Simulation summary

Ta4V2Si5 (Ibam) was studied in r²SCAN, where its imaginary dielectric function ε_2 (interband only) at 3 eV equals 16 and its imaginary dielectric function ε_2 (interband only) at 5 eV equals 11.
Within r²SCAN, BaCu3As3 (Pm-3n) is found to have a nearest-neighbour bond length d(Cu–As) of 2.36 Å and a nearest-neighbour bond length d(Ba–Cu) of 3.73 Å.
Pd2InAl (Fm-3m) was studied in r²SCAN, where its formation energy equals -0.67 eV per atom.
Mg2ZrIr3 (Cmmm) was studied in r²SCAN, where its elastic constant C11 equals 309 GPa, its elastic constant C12 equals 93.4 GPa, its elastic constant C13 equals 125 GPa, its elastic constant C22 equals 307 GPa, its elastic constant C23 equals 126 GPa and its elastic constant C33 equals 279 GPa.
Si1−xGex (x = 0.90625)/Si1−xGex (x = 0.59375), strained to Ge (001) was studied in HSE06 + spin-orbit coupling, where its electron barrier from Si0.09375Ge0.90625 into Si0.40625Ge0.59375 equals -0.245 eV, its hole barrier from Si0.09375Ge0.90625 into Si0.40625Ge0.59375 equals 0.178 eV, its theoretical bandgap of Si0.09375Ge0.90625 equals 0.776 eV and its theoretical bandgap of Si0.40625Ge0.59375 equals 0.710 eV.
Ca4AuZn3 (Pmm2) was studied in r²SCAN, where its Ca 3d partial density of states at the Fermi level per eV per Ca atom equals 0.65, its Au 5d partial density of states at the Fermi level per eV per Au atom equals 0.042 and its Zn 3d partial density of states at the Fermi level per eV per Zn atom equals 0.006.
V4C2SbS (P-6m2) was studied in r²SCAN, where its per-atom electron population of the occupied V(3d) states equals 3.9, its mean energy of the filled vanadium 3d states measured from the Fermi level equals -2.90 eV, its per-atom electron population of the occupied C(2p) states equals 3.4, its mean energy of the filled carbon 2p states measured from the Fermi level equals -4.53 eV, its per-atom electron population of the occupied Sb(5s) states equals 1.6 and its mean energy of the filled antimony 5s states measured from the Fermi level equals -10.23 eV.
BaMgZn2Ga2 (P-3m1) was studied in r²SCAN, where its unscreened intraband plasma energy equals 4.65 eV, its lowest of the three principal unscreened plasma energies equals 3.87 eV, its lowest plasmon energy equals 10.98 eV, its opaque-surface solar absorptance α_sol equals 42 %, its visible transmittance T_vis at a film thickness of 10 nm equals 16 % and its hyperbolic bandwidth equals 0.00 eV.
Cu6Zn2Ge (P-1) was studied in r²SCAN, where its mean atomic volume equals 12.3 Å3/atom.
Within r²SCAN, BaPtZnGe2 (I-4m2) is found to have a density of 8.38 g/cc.
Within PBEsol, GePb11 (P31m) is found to have a theoretical band gap E_g of 0.00 eV.
Within r²SCAN, Ba4SnBi (I41/amd) is found to have a N(E_F) of 0.32 per eV per atom.
Within r²SCAN, Cd2Zn3Te5 (I-4m2) (+3.6% shear strain between [100] and [001]) is found to have a lowest zone-center optical phonon frequency (negative if imaginary) of 32.42 cm⁻¹.
Within RS-DDH, Pb3CdSe2Te2 (R3m) is found to have a theoretical band gap E_g of 0.92 eV.
Within r²SCAN, Mg3ZnGa3Ge2 (P-62m) is found to have an optical reflectivity R at 450 nm of 74 %, an optical reflectivity R at 550 nm of 62 %, an optical reflectivity R at 633 nm of 63 % and an optical reflectivity R at 650 nm of 64 %.
Within r²SCAN, BaMg2AuGe (I4mm) is found to have a nearest-neighbour bond length d(Au–Ge) of 2.73 Å, a nearest-neighbour bond length d(Mg–Ge) of 2.78 Å and a nearest-neighbour bond length d(Ba–Ge) of 3.49 Å.
Within r²SCAN, Ti2VGa (Ama2) is found to have an average volume of titanium atoms by Bader partitioning of 12.7 Å^3, an average volume of vanadium atoms by Bader partitioning of 15.4 Å^3 and an average volume of gallium atoms by Bader partitioning of 21.4 Å^3.
Ru2CuAl (Fm-3m) was studied in r²SCAN, where its lowest zone-center optical phonon frequency (negative if imaginary) equals 155.8 cm⁻¹.
HgIn2SnI4 (C2/m) was studied in r²SCAN+rVV10, where its energy above the convex hull equals 22 meV per atom, its cohesion energy equals 2.35 eV per atom, its density equals 6.01 g/cc and its ΔE_f with SOC equals -0.413 eV per atom.
Within r²SCAN, Ba2Au6Sn3 (P-62m) is found to have a zz component of the Ba electric-field-gradient tensor in its principal axis system of -0.64 ×10²¹ V/m², a quadrupole asymmetry parameter for barium of 0.00, a modulus of the barium nuclear quadrupole coupling e²Qq/h of 3.68 MHz, a highest Ba NQR frequency of 1.84 MHz, a zz component of the Sn electric-field-gradient tensor in its principal axis system of -5.75 ×10²¹ V/m² and a quadrupole asymmetry parameter for tin of 0.70.
Within HSE06, the (110) face of BaCa4Zn (P4/mmm) (10.8 Å film) (remark: doubtful) is found to have a DOS within ~0.2 eV of E_F of 0.996 states/eV per atom.
TeCl3 (Cm) (at 4 GPa) was studied in DSH, where its theoretical lowest direct band-gap energy E_dir equals 4.447 eV.
Within r²SCAN with HSE06 band edges, a N-site vacancy in BeCN2 (I-4m2) is found to have a (+1/0) CTL above the VBM of 3.39 eV, a (+1/0) CTL below the CBM of 1.62 eV, a (0/-2) CTL above the VBM of 3.74 eV, a (0/-2) CTL below the CBM of 1.26 eV, a (-2/-3) CTL above the VBM of 4.83 eV and a (-2/-3) CTL below the CBM of 0.17 eV.
C14H11Br2N3O2 (P-1) was studied in r²SCAN+rVV10, where its hole effective mass m_h* at 3° from [100] equals 33 m0.